First-principles data

## tetragonal BiGaPt2Ti2 in I-42d
r2SCAN results
E_hull: 0.0 meV atom⁻¹
atomization energy per atom: 5.10 eV/atom
theoretical density: 10.89 g/cm^3
formation enthalpy with spin-orbit coupling: -0.761 eV/atom

## kyanite (Al2SiO5), +3% strain along the [010] axis, no transverse cell relaxation
GW (G0W0 from HSE06) results
theoretical band gap: 8.9 eV
measured: unstrained Al2SiO5 (kyanite, P-1): band gap 9.4 eV (300 K, normal-incidence specular reflectance)

## Pb2Sn2STe3 in Pmmm
PBEsol results
enthalpy of formation: -0.3 eV/atom

## (010)-oriented orthorhombic Ti2HfN2 surface in Immm, 6.1 Å thick film
PET-OMAD-S (machine-learned potential) results
surface energy γ: 1.8 J/m2

## monoclinic AlSnGaNi2 in P2/m, (1,1) superlattice
r2SCAN results
near-Fermi-level density of states (DOS, window half-width ≈ 0.4 eV): 0.235 states/eV per atom

## La2SiO4Se in Pbcm
r2SCAN results
volume: 16 Å3/atom

## orthorhombic Al3P2As in C222
r2SCAN results
lowest zone-center optical phonon frequency (negative if imaginary): 112.7 cm-1
lattice thermal conductivity at 300 K, averaged over x, y and z: 45.96 W/mK
κ_l,avg (300 K, no isotope scattering): 45.96 W/mK

## monoclinic MoTaCa2O6 in P2_1/m
r2SCAN+U results
B/G: 1.98
longitudinal sound velocity: 6.84 km s⁻¹
transverse wave speed c_T: 3.76 km s⁻¹
v_m: 4.19 km s⁻¹
Debye temperature T_D: 541 K
theoretical minimum κ_L: 1.5 W/mK

## InP/In0.9375Al0.0625As0.1875P0.8125 on a (110) InAs substrate
HSE06 with spin–orbit coupling results
electron barrier from InP into In0.9375Al0.0625As0.1875P0.8125: 0.005 eV
hole barrier from InP into In0.9375Al0.0625As0.1875P0.8125: -0.056 eV
theoretical band gap E_g of InP: 0.844 eV
theoretical band gap E_g of In0.9375Al0.0625As0.1875P0.8125: 0.792 eV

## rhombohedral YKTe2 in R-3m, temperature: 300, mass of: K, mass: 133.0
Boltzmann equation in r2SCAN, with K's mass set to 133 results
average lattice thermal conductivity at 300 K (BTE, r2SCAN) with the atomic mass of one element changed: 2.04 W/mK
largest principal value of the r2SCAN BTE lattice thermal conductivity tensor at 300 K with the mass of one element artificially altered: 2.30 W/mK
lattice thermal conductivity along the least conductive direction at 300 K (BTE, r2SCAN, one element's atomic mass modified): 1.53 W/mK
κ_L,max/κ_L,min at 300 K (r²SCAN, BTE, mass of one element modified): 1.50
isotopically pure average lattice thermal conductivity at 300 K (r2SCAN, BTE, one element's mass changed): 2.06 W/mK
mean fractional linewidth ⟨Γ/ω⟩ at T = 300 K from the phonon BTE (r2SCAN, one element assigned a different mass): 1.84 %

## orthorhombic Al7CoW2Ti2 in Imm2
r2SCAN results
near-Fermi-level density of states (DOS, window half-width ≈ 0.4 eV): 0.668 states/eV per atom

## monoclinic Sb2S3 in C2/m, point defect Mg_{Sb}, Wyckoff site 4i, x = 0.13, y = 0, z = 0.49
HSE06 results
(-/+) level relative to the valence band maximum: 0.22 eV
(-/+) level's depth below the conduction band minimum: 1.39 eV